DFT results

Compound; Space group; Case; Theory; Maximum first-shell bond length around ruthenium [Å]; (V − V_0)/V_0 [%]
Sr2Ru4Si3Ge; #38; at a pressure of 5 GPa; r2SCAN meta-GGA; 2.432; -5.483